compound	symmetry	system	method	remark	result	observed
BaRuRhP2	I-4m2	-	HSE	-	calculated band gap 0.0 eV	-
Cs2S3	Cmc21	-	r²SCAN+rVV10	-	elastic constant (C44) 6.7 GPa; elastic constant (C55) 9.8 GPa; elastic constant (C66) 11.9 GPa	-
monoclinic TlUBr$_6$	Cc	-	r²SCAN+rVV10 shifted to the HSE06 gap	-	refractive index at 589 nm (at 3° from c) 2.04; refractive index at 589 nm (nearly perpendicular to the bc plane) 2.07; refractive index at 589 nm (along b) 2.08	-
tetragonal LiCuH$_2$	P$\bar{4}$m2	-	HSE	-	volume 9 Å³/atom	-
tetragonal BiNiRhO$_6$	P4$_2$nm	-	HSE	-	electronic permittivity 10.6; refractive index 3.26; birefringence 0.252; reflectance below the gap 0.282; electronic polarisability 18.8 Å³ per formula unit	-
Ta4AlSi	I422	-	r²SCAN	metallic, and in good metals electrons carry most of the heat	electronic thermal conductivity by Wiedemann Franz at 300 K 17 W/(m K); bulk over shear modulus 1.68; longitudinal sound speed 5.36 km/s; transverse sound speed 3.09 km/s; mean sound speed 3.43 km/s; Debye temperature 401 K; minimum lattice thermal conductivity 0.99 W/(m K)	-
trigonal Y$_6$CoSn$_2$	P31m	Cd$_\text{Sn}$ center, 1 of 6 replaced	GGA-PBEsol	-	substitution energy 1.2 eV	-
tetragonal NdFe2Ge2	I4/mmm	(001) facet	r²SCAN	-	work function 2.3 eV	-
monoclinic La$_4$Se$_3$SCl$_4$	Pm	(001) in-plane biaxial strain of -1.2%	r²SCAN	-	lattice constant a 7.509 Å; lattice constant b 4.296 Å; lattice constant c 9.208 Å; density 5.403 g/cm³; mean distance to the nearest neighbour 2.958 Å; shortest distance from Cl to its first shell of neighbours 2.906 Å	-
Rb3LiCu2F9	P-3m1	-	HSE	-	calculated band gap 1.0 eV	-
rock-salt HfN	Fm$\bar{3}$m	uniaxial [111] strain of -1.2%	r²SCAN	-	lattice constant a 4.518 Å; density 13.87 g/cm³; mean distance to the nearest neighbour 2.259 Å; shortest distance from Hf to its first shell of neighbours 2.259 Å; longest distance from Hf to its first shell of neighbours 2.259 Å; mean transverse strain 0.359 %	unstrained HfN (fcc, Fm-3m): density = 13.94 g/cm³; unstrained HfN (rock-salt, Fm-3m): a = 4.525 Å
K2TeO4	I4/mmm	-	SevenNet-l3i5 (machine-learned potential)	-	lowest optical phonon at the zone centre (negative if imaginary) 124.4 cm⁻¹	-